DFT results

We ran rVV10 on InOCl [Pmmn, orthorhombic] and found that its volume is 19.9 Å³ per atom.